First-principles data

YBi$_{3}$Se$_{6}$ [P2$_{1}$/m, no. 11]
functional: r²SCAN+rVV10
energy above hull: 23 meV/atom
cohesive energy: 3.67 eV/atom
density: 6.98 g/cm³
formation energy with spin-orbit coupling: -0.777 eV/atom

Rb$_{3}$AlS$_{3}$ [C2/m, no. 12]
functional: r²SCAN+rVV10
energy above hull: 0.0 meV/atom
cohesive energy: 3.70 eV/atom
density: 2.93 g/cm³

RbAgNpSe3 [Cmcm]
functional: r²SCAN+rVV10
energy above hull: 0.0 meV/atom
cohesive energy: 4.16 eV/atom
density: 6.55 g/cm³

BaCeAgSe3 [Cmcm]
functional: r²SCAN+rVV10
energy above hull: 0.0 meV/atom
cohesive energy: 4.80 eV/atom
density: 6.11 g/cm³